DFT results

compound, space group, system, theory, remark, result
ZnTaNbO6, No. 60, -, "HSE06, of the electrons alone, at long wavelengths", -, birefringence δ 0.076; RI 2.201
Fd-3m PrPt2(100) on I41/a BaMoO4(001), -, -, r²SCAN+rVV10, -, shortest interatomic distance across the interface 2.19 Å; interface dipole 0.18 eV
K4SnSe4, No. 62, recoil-free γ-ray resonance absorption by tin-119, r²SCAN+rVV10, -, isomer shift at Sn nuclei (CaSnO3 or SnO2 standard) 1.46 mm/s; QS(Sn) 0.43 mm/s; principal component of the electric field gradient at the tin site -5.07 ×10²¹ V/m²; asymmetry parameter η of the Sn EFG tensor 0.37
Ba3Al2Zn, No. 123, -, optB86b-vdW, doubtful: it includes the strain energy of another functional's geometry, formation enthalpy -0.14 eV per atom
Na2IrH5, No. 62, recoil-free γ-ray resonance absorption by iridium-193, DFT (r2SCAN), -, iridium isomer shift referenced to metallic iridium 0.06 mm/s
Rb3TaS4, No. 62, at a temperature of 300 K, r²SCAN+rVV10, -, median phonon mean free path for heat conduction 3.3 nm; median vg of heat-carrying phonons 1.3 km s⁻¹; median relaxation time of heat-carrying phonons 2.7 ps
Ti5Si4, No. 62, "Ti 2p core level, reference: titanium, in space group 194", DFT (r2SCAN), -, Fermi-level-referenced binding energy (BE) 453.68 eV; chemical shift of the core level -0.12 eV; core-level binding energy shift due to initial-state effects -0.22 eV; core-level shift due to final-state effects 0.10 eV
Rb2BaCa2ThO6, No. 12, -, "r²SCAN+U ΔSCF, scaled to measurement", -, estimated lowest 4f→5d absorption energy of Ce³⁺ 2.17 eV
Mo2CuAl, No. 123, constrained to the Ti2CuAl lattice, DFT (r2SCAN), without LO-TO splitting, highest Γ-point phonon frequency 353 1/cm
Mg2Pb2P3As, No. 5, -, hybrid DFT (HSE06), -, average volume per atom 27.0 Å³/atom
film of trigonal ThCu2P2 (0001) on rhombohedral BaNiF6 (11-20), -, -, r²SCAN+rVV10, -, work of separation W_sep 0.775 J/m²; shortest interatomic distance across the interface 2.04 Å; interface dipole -2.25 eV
C6H5FN2O, No. 14, -, r²SCAN+rVV10, -, n(C 2p) per atom summed over filled states 2.7; centroid of the occupied C 2p PDOS (E_VBM = 0) -5.28 eV; n(H 1s) per atom summed over filled states 0.6; centroid of the occupied H 1s PDOS (E_VBM = 0) -6.27 eV; n(O 2p) per atom summed over filled states 4.5; centroid of the occupied O 2p PDOS (E_VBM = 0) -4.45 eV